CaSn(PO$_{4}$)$_{2}$ [C2/c, monoclinic] by r²SCAN -> unit-cell volume (48 atoms) 602.4 Å³, volume per atom 12.55 Å³
AsSbSeTe$_{2}$ [Imm2, orthorhombic] by MACE-MPA-0 (machine-learned potential) -> unit-cell volume 561.5 Å³, number of atoms in the cell 20
molybdenum tungsten germanide (MoW$_{2}$Ge) [Ama2, orthorhombic] by r²SCAN -> unit-cell volume (Z = 4) 244.0 Å³
strontium cobalt platinum oxide (SrCo$_{2}$PtO$_{6}$) [C2/m, monoclinic] by r²SCAN -> unit-cell volume (20 atoms) 254.2 Å³
cesium potassium tungsten sulfide (Cs$_{3}$KW$_{2}$S$_{8}$) [P-3m1, trigonal] by r2SCAN+rVV10 -> unit-cell volume 465.1 Å³, number of atoms in the cell 14
zinc telluride [Pmmn, orthorhombic] by r²SCAN -> unit-cell volume (Z = 6) 370.7 Å³
B2 LuIr [Pm-3m] by optB88-vdW -> unit-cell volume 37.68 Å³, number of atoms in the cell 2
barium calcium titanium oxide (BaCaTi$_{2}$O$_{6}$) [Fm-3m, cubic] by PBEsol -> unit-cell volume 480.4 Å³, number of formula units Z 4
mercury germanide (Hg$_{3}$Ge) [R-3m, rhombohedral] by PBE -> unit-cell volume (hexagonal axes, 24 atoms) 806.2 Å³
vanadium digermanide [I4/mmm, tetragonal] by PET-OMat-S (machine-learned potential) -> unit-cell volume 89.52 Å³, number of formula units Z 2, volume per atom 14.92 Å³
Ta5Ru3 [Cmmm] by SCAN -> unit-cell volume 253.0 Å³, number of atoms in the cell 16
calcium manganese vanadium oxide (Ca$_{2}$Mn$_{2}$VO$_{8}$) [C2, monoclinic] by HSE06 -> unit-cell volume (Z = 2) 301.5 Å³, volume per atom 11.59 Å³
BaMgCu$_{2}$ intermetallic [P6$_{3}$/mmc, hexagonal] by r²SCAN -> unit-cell volume 199.2 Å³, number of atoms in the cell 8
Co$_{4}$Sb$_{4}$TeSe$_{3}$ [R3, rhombohedral] by HSE06 -> unit-cell volume (hexagonal axes) 664.0 Å³, number of formula units Z 3
calcium lanthanum oxide (CaLa$_{2}$O$_{2}$) [I4/mmm, tetragonal] by r2SCAN+rVV10 -> unit-cell volume 300.3 Å³, number of formula units Z 2, volume per atom 30.03 Å³
lithium tantalum niobium sulfide (Li$_{2}$TaNbS$_{6}$) [R3, rhombohedral] by PET-MAD-S 1.6 (machine-learned potential) -> unit-cell volume (hexagonal axes) 574.4 Å³, number of formula units Z 3
PTaO$_{2}$Se$_{2}$ [Pm, monoclinic] by MACE-MPA-0 (machine-learned potential) -> unit-cell volume 130.1 Å³, number of atoms in the cell 6
ScTiRe$_{4}$ intermetallic [F-43m, cubic] by SOGGA -> unit-cell volume 390.7 Å³, number of atoms in the cell 24, volume per atom 16.28 Å³
zinc silicate-II by CAM-B3LYP+SOC -> unit-cell volume 318.7 Å³, number of atoms in the cell 28
MgWSe4 [P2/c] by vdW-DF2 -> unit-cell volume (12 atoms) 311.3 Å³
Ti$_{4}$N$_{2}$AsSb [P-6m2, hexagonal] by PBEsol -> unit-cell volume 106.6 Å³, number of formula units Z 1, volume per atom 13.33 Å³
Pb$_{2}$ZnO$_{2}$I$_{2}$ [C2/m, monoclinic] by r2SCAN+rVV10 -> unit-cell volume (14 atoms) 334.0 Å³
cesium sodium lutetium iodide (Cs$_{2}$NaLuI$_{6}$) [Fm-3m, cubic] by N12 -> unit-cell volume (40 atoms) 1804 Å³, volume per atom 45.11 Å³
CoNiGeSi [Pmc2$_{1}$, orthorhombic] by PBEsol -> unit-cell volume (8 atoms) 98.09 Å³